Simulation summary

- NaCl-type SrO: PBEsol bulk modulus 94 GPa [measured: bulk modulus = 89.28 GPa (298 K, isothermal)]
- rhombohedral intermetallic CoFe(11-20) slab in #166, 8.9 Å film: MACE-MPA-0 (machine-learned potential) γ_surf 2.38 J/m^2